europium oxysulfate (#15) by B3LYP -> magnetic moment 12.00 μB per formula unit
O6 Pt1 Sn2 (#58) by DFT-r2SCAN -> magnetic moment 0.00 μB per formula unit